First-principles data

At the r2SCAN shifted to the HSE06 gap level, AgBiSF2 in Cmcm shows an onset of direct absorption at 1 per μm of 3.79 eV, a calculated onset above band gap of 0.60 eV, an onset of direct absorption at 10 per μm of 4.10 eV, a direct absorption at 589 nm of 0.00 per μm and an efficiency of an ideal solar cell 0.5 μm thick by direct absorption of 0.3 %.
At the r2SCAN+rVV10 shifted to the HSE06 gap level, RbNaY2Cl8 in P2/m shows an onset of direct absorption at 1 per μm of 6.31 eV, a calculated onset above band gap of 0.77 eV, an onset of direct absorption at 10 per μm of 6.44 eV, a direct absorption at 589 nm of 0.00 per μm and an efficiency of an ideal solar cell 0.5 μm thick by direct absorption of 0.0 %.
According to r2SCAN shifted to the HSE06 gap, BiInV2O8 in P-3m1 has an onset of direct absorption at 1 per μm of 4.32 eV, a calculated onset above band gap of 0.23 eV, an onset of direct absorption at 10 per μm of 4.43 eV, a direct absorption at 589 nm of 0.00 per μm and an efficiency of an ideal solar cell 0.5 μm thick by direct absorption of 0.0 %.
According to r2SCAN+U shifted to the HSE06 gap, AgMgCrF6 in P-31c has an onset of direct absorption at 1 per μm of 5.03 eV, a calculated onset above band gap of 0.04 eV, an onset of direct absorption at 10 per μm of 5.13 eV, a direct absorption at 589 nm of 0.00 per μm and an efficiency of an ideal solar cell 0.5 μm thick by direct absorption of 0.0 %.
At the r2SCAN+U shifted to the HSE06 gap level, CoU2O6 (cobalt uranium oxide) in P321 shows an onset of direct absorption at 1 per μm of 3.81 eV, a calculated onset above band gap of 0.23 eV, an onset of direct absorption at 10 per μm of 4.26 eV, a direct absorption at 589 nm of 0.00 per μm and an efficiency of an ideal solar cell 0.5 μm thick by direct absorption of 0.4 %.
According to r2SCAN shifted to the HSE06 gap, SrVTeO6 in P312 has an onset of direct absorption at 1 per μm of 3.06 eV, a calculated onset above band gap of 0.06 eV, an onset of direct absorption at 10 per μm of 4.51 eV, a direct absorption at 589 nm of 0.00 per μm and an efficiency of an ideal solar cell 0.5 μm thick by direct absorption of 3.2 %.
At the r2SCAN+rVV10 shifted to the HSE06 gap level, C24H20N6O2 in P-1 shows an onset of direct absorption at 1 per μm of 2.78 eV, a calculated onset above band gap of 0.04 eV, an onset of direct absorption at 10 per μm of 4.41 eV, a direct absorption at 589 nm of 0.00 per μm and an efficiency of an ideal solar cell 0.5 μm thick by direct absorption of 3.4 %.
According to r2SCAN+rVV10 shifted to the HSE06 gap, Al2(SO4)(OH)3Cl·6H2O in C2/c has an onset of direct absorption at 1 per μm of 7.56 eV, a calculated onset above band gap of 0.21 eV, an onset of direct absorption at 10 per μm of 9.00 eV, a direct absorption at 589 nm of 0.00 per μm and an efficiency of an ideal solar cell 0.5 μm thick by direct absorption of 0.0 %.
At the r2SCAN+U+rVV10 shifted to the HSE06 gap level, Sr2NiBr6 in P21/c shows an onset of direct absorption at 1 per μm of 3.74 eV, a calculated onset above band gap of 0.03 eV, an onset of direct absorption at 10 per μm of 4.09 eV, a direct absorption at 589 nm of 0.00 per μm and an efficiency of an ideal solar cell 0.5 μm thick by direct absorption of 0.4 %.